We ran DFT (r2SCAN) on BaPa2O6 [C2/m, No. 12] and found that its E_form is -3.8 eV/atom.

We ran r2SCAN+rVV10 with HSE06 band edges on the Re_{Mo} defect in ordered W0.5Mo0.5S2 [P-3m1, No. 164] and found that its luminescence band width at 300 K for capture of a hole by the defect with charge 0 is 0.28 eV.

We ran DFT (r2SCAN) on ZrFe2Zn20 [Fd-3m, No. 227] and found that its logarithmic volume derivative of the magnetic moment is 2.11 and its incompressibility K is 103 GPa.

We ran DFT (r2SCAN) on CoNiPt2 [Pmmm, No. 47] (1/1 superlattice) and found that its magnetic moment per atom is 0.9 μB per atom.